DFT (PBE) predicts that Na6O2ClBr (P4/mmm) has a cell volume V of 191.5 Å³, a number of atoms in the cell of 10 and a volume per atom of 19.15 Å³.

DFT (PBE) predicts that AlLi₇Si (P3m1) has a cell volume V (Z = 1) of 142.2 Å³.

hybrid DFT (HSE06) predicts that VPSe (Immm) (remark: doubtful) has a cell volume V (12 atoms) of 182.2 Å³.

DFT (r2SCAN) predicts that GaCoMnCr (F-43m) has a cell volume V of 205.6 Å³ and a number of formula units Z of 4.

r2SCAN+SOC gives CrMo₃N₄ (P-6m2) a cell volume V of 75.95 Å³ and a number of atoms in the cell of 8.

DFT (r2SCAN) predicts that WTa₄HfN₆ (P3) has a cell volume V (12 atoms) of 136.4 Å³.

LDA+U gives Ga₃Nd (Pm-3m) a cell volume V of 76.59 Å³ and a number of formula units Z of 1.

r2SCANh gives Al₂ZnGeP₄ (P-42m) a cell volume V of 161.3 Å³, a number of atoms in the cell of 8 and a volume per atom of 20.16 Å³.

hybrid DFT (HSE06) predicts that IrCrHf₂ (P4/mmm) has a cell volume V (4 atoms) of 68.89 Å³.

DFT (r2SCAN) predicts that Zn₅Ag₄Sr₂ (Fmmm) has a cell volume V of 915.6 Å³ and a number of formula units Z of 4.

MS2 gives Ga₃As₂Sb (P3m1) a cell volume V (Z = 1) of 148.9 Å³ and a volume per atom of 24.82 Å³.

r2SCAN+rVV10 gives Li2PbGeTe4 (I-42m) a cell volume V (Z = 2) of 469.3 Å³.

GFN1-xTB (tight binding) predicts that zinc-blende SiGe has a cell volume V of 185.0 Å³ and a number of formula units Z of 4.

hybrid DFT (HSE06) predicts that zinc metasilicate (R3c) has a cell volume V (hexagonal axes, 30 atoms) of 251.3 Å³.

rev-vdW-DF2 gives LiBiTe2 (R-3m) a cell volume V (hexagonal axes, 12 atoms) of 350.9 Å³.

hybrid DFT (HSE06) gives Sn₄ZrGa₂O₁₃ (P2/m) a cell volume V (Z = 4) of 961.6 Å³ and a volume per atom of 12.02 Å³.

vdW-DF2 predicts that NaCl-type yttrium monoselenide has a cell volume V of 209.2 Å³ and a number of formula units Z of 4.

DFT (r2SCAN) gives WRuC₂ (P3m1) a cell volume V of 49.33 Å³, a number of atoms in the cell of 4 and a volume per atom of 12.33 Å³.

GFN1-xTB (tight binding) predicts that SnSi₅C₆ (P31m) has a cell volume V of 138.9 Å³, a number of atoms in the cell of 12 and a volume per atom of 11.57 Å³.

SOGGA11 predicts that GaAlZn₄Y₆ (C2/m) has a cell volume V of 584.8 Å³, a number of atoms in the cell of 24 and a volume per atom of 24.37 Å³.

DFT (PBEsol) gives InSrClBr₂ (P2₁/m) a cell volume V (10 atoms) of 323.6 Å³.

DFT (PBEsol) predicts that MnCoAlSi (F-43m) has a cell volume V of 173.9 Å³, a number of atoms in the cell of 16 and a volume per atom of 10.87 Å³.

r2SCAN+U predicts that CrMn₂NaCl₈ (P2/m) has a cell volume V (12 atoms) of 268.8 Å³.

PET-OMat-S (machine-learned potential) predicts that Sc2InAl3N6 (C2/m) has a cell volume V of 262.4 Å³, a number of atoms in the cell of 24 and a volume per atom of 10.93 Å³.

EAM (force field) gives Al₁₀MoW (P312) a cell volume V of 203.7 Å³, a number of formula units Z of 1 and a volume per atom of 16.97 Å³.

DFT (PBE) gives MnSnSr₂O₆ (P4/mmm) (remark: not the ground state) a cell volume V (Z = 1) of 126.8 Å³.

DFT (r2SCAN) predicts that FeLiCs₂Cl₆ (Fm-3m) (remark: not the ground state) has a cell volume V (Z = 4) of 1045 Å³.

MACE-MPA-0+D3(BJ) (machine-learned potential) predicts that BiBa₂Sb₃O₈ (Cm) has a cell volume V (Z = 2) of 584.6 Å³.

DFT (r2SCAN) predicts that Fe₃V₆B (Cmcm) has a cell volume V of 484.8 Å³ and a number of formula units Z of 4.

DFT (r2SCAN) gives calcium orthotellurate (R-3) a cell volume V (hexagonal axes) of 844.2 Å³ and a number of atoms in the cell of 60.

DFT (r2SCAN) predicts that TaW₂TiSi₄ (Pmm2) has a cell volume V of 120.5 Å³ and a number of atoms in the cell of 8.

r2SCAN+rVV10 predicts that scandium disilicate (Pnma) has a cell volume V of 484.4 Å³ and a number of atoms in the cell of 44.